r2SCAN meta-GGA predicts that Sc3ZrO6 (scandium zirconium oxide) (space group P21/m, no. 11) (300 K) (remark: metallic, and in good metals electrons carry most of the heat; the lattice part leaves out scattering by electrons, so may be too high) has a lattice contribution to the thermal conductivity parallel to a of 6.5 W/mK, a lattice thermal conductivity along the b axis of 13 W/mK and a c-axis phonon thermal conductivity k_ph of 8.3 W/mK. r2SCAN+rVV10 predicts that TlLuSe2 (thallium lutetium selenide) (space group R-3m, no. 166) (300 K) has a κ_L of 1.6 W/mK, an isotope-pure lattice thermal conductivity (LTC) of 1.6 W/mK, a κ_lat (grain size 100 nm) of 1.2 W/mK, a thermal diffusivity due to phonons of 1.1 mm²/s, a C_V of 1.47 MJ/(m³ K) and a heat-capacity-weighted relative anharmonic linewidth (% of phonon frequency) of 2.6. r2SCAN meta-GGA gives normal spinel Mg2TiO4 (space group Fd-3m) (at 300 K) a κ_L of 28 W/mK, an isotope-pure lattice thermal conductivity (LTC) of 29 W/mK, a κ_lat (grain size 100 nm) of 15 W/mK, a thermal diffusivity due to phonons of 9.9 mm²/s, a C_V of 2.86 MJ/(m³ K) and a heat-capacity-weighted relative anharmonic linewidth (% of phonon frequency) of 0.91. r2SCAN meta-GGA predicts that Gd2GeO5 (space group Pnma, no. 62) (600 K) has a lattice contribution to the thermal conductivity parallel to a of 2.9 W/mK, a lattice thermal conductivity along the b axis of 4.6 W/mK and a c-axis phonon thermal conductivity k_ph of 2.6 W/mK. r2SCAN meta-GGA predicts that Ba2Sc2O5 (barium scandium oxide) (space group P4/mmm, no. 123) (300 K) has a κ_L of 3.0 W/mK, an isotope-pure lattice thermal conductivity (LTC) of 3.0 W/mK, a κ_lat (grain size 100 nm) of 2.5 W/mK, a thermal diffusivity due to phonons of 1.4 mm²/s, a C_V of 2.21 MJ/(m³ K) and a heat-capacity-weighted relative anharmonic linewidth (% of phonon frequency) of 5.0. r2SCAN meta-GGA gives InGaF6 (indium gallium fluoride) (space group R-3, no. 148) (600 K) a κ_L of 3.2 W/mK, an isotope-pure lattice thermal conductivity (LTC) of 3.2 W/mK, a κ_lat (grain size 100 nm) of 2.7 W/mK, a thermal diffusivity due to phonons of 1.1 mm²/s, a C_V of 3.03 MJ/(m³ K) and a heat-capacity-weighted relative anharmonic linewidth (% of phonon frequency) of 6.4. r2SCAN meta-GGA predicts that La3SbO3 (space group C2/m, no. 12) (600 K) has a lattice contribution to the thermal conductivity parallel to a of 1.1 W/mK, a lattice thermal conductivity along the b axis of 1.9 W/mK and a c-axis phonon thermal conductivity k_ph of 1.1 W/mK. r2SCAN meta-GGA gives GdNbO4 (gadolinium niobium oxide) (space group P2/c, no. 13) (300 K) a lattice contribution to the thermal conductivity parallel to a of 6.7 W/mK, a lattice thermal conductivity along the b axis of 5.6 W/mK and a c-axis phonon thermal conductivity k_ph of 7.0 W/mK.